Simulation summary

Within r²SCAN, Ca₂Ni₃Al₉ [Cmcm] is found to have a plasma frequency ωp of 3.01 eV, a Fermi velocity vF (rms) of 5.42 ×10⁵ m/s, a ρλ of 31.2 ×10⁻¹⁶ Ω m², a lowest Drude plasma frequency of 2.10 eV, a maximum plasma frequency of 3.41 eV and an electrical resistivity times electron mean free path (ρ·λ) for transport along the best axis of 24.7 ×10⁻¹⁶ Ω m².

the (100) UGeS surface [P4/nmm] (UGeS-terminated, with UGeS beneath) was studied in r²SCAN, where its outward displacement of the outermost U atoms relative to the slab centre equals -0.20 Å, its outward displacement of the outermost Ge atoms relative to the slab centre equals -0.17 Å and its outward displacement of the outermost S atoms relative to the slab centre equals 0.07 Å.

Within HSE, SrAg₂SiO₃Se [P1] (remark: doubtful) is found to have a theoretical Eg of 2.10 eV.

Within r²SCAN, Mg₆PtIn₃ [Pnnm] is found to have an imaginary dielectric function ε2 (interband only) at 0.5 eV of 145, an imaginary dielectric function ε2 (interband only) at 0.75 eV of 87, an imaginary dielectric function ε2 (interband only) at 1 eV of 69, an imaginary dielectric function ε2 (interband only) at 1.25 eV of 48, an imaginary dielectric function ε2 (interband only) at 1.5 eV of 33 and an imaginary dielectric function ε2 (interband only) at 2 eV of 17.

barium fluoride (111) (Fm3̄m) on SnSb₂Te₄ (0001) (R3̄m) was studied in r2SCAN+rVV10 with HSE06 band edges, where its hole barrier from BaF₂ into SnSb₂Te₄ equals -4.22 eV and its electron barrier from SnSb₂Te₄ into BaF₂ equals 4.39 eV.

The (100) surface of Ru2PtCuAl2 [Cmmm] (8.3 Å film) was studied in r2SCAN+D3(BJ)-ATM+SOC, where its surface energy γ equals 2.53 J m⁻².

Within r2SCAN with HSE06 band edges, Va_{La} in orthorhombic LaTaO₄ (remark: further charges may be stable; The perfect crystal gains by a distortion that a defect or a carrier set off in the larger supercell, so it is probably unstable at 0 K, and these numbers are for the undistorted form) is found to have a zero-phonon line (ZPL) for electron capture at q = -2 of 3.43 eV, a reorganisation energy λ for electron capture by a centre of charge -2 of 1.48 eV, an average vibrational quantum for electron capture by a centre of charge -2 of 56 meV, a classical barrier for nonradiative electron capture in the -2 charge state of 0.64 eV, a PL peak position for radiative electron capture by the -2 charge state of 1.94 eV and a FWHM at 300 K of the luminescence from electron capture by a centre of charge -2 of 0.76 eV.

Within r2SCAN+rVV10, C₆H₈N₂OS [P2₁/c] is found to have an E_above_hull of 204 meV/atom, a cohesive energy per atom of 4.63 eV atom⁻¹ and a density of 1.45 g cm⁻³.

Within r²SCAN, NiCuZn [Imm2] is found to have an average QTAIM atomic volume of Ni of 11.9 Å³, an average QTAIM atomic volume of Cu of 11.6 Å³ and an average QTAIM atomic volume of Zn of 11.3 Å³.

Within HSE, RbAgI₂ [I4̄m2] is found to have a theoretical Eg of 3.26 eV.

Within r²SCAN, Ti₂Ag₅B₂ [P3̄m1] (spin-orbit: if heavy) is found to have an electrical resistivity of a square nanowire 8 nm wide at 300 K (r2SCAN, with any SOC correction) of 12.1 μΩ cm.

Ca2Mg3InZn6 [I4mm] was studied in r²SCAN, where its density equals 4.609 g cm⁻³, its mean nearest-neighbor separation equals 2.886 Å, its unit-cell parameter a equals 4.848 Å, its length of lattice vector c equals 20.24 Å, its mean nearest-neighbour (NN) distance of magnesium for a coordination number of 14 equals 3.084 Å and its mean nearest-neighbour (NN) distance of indium for a coordination number of 14 equals 3.107 Å.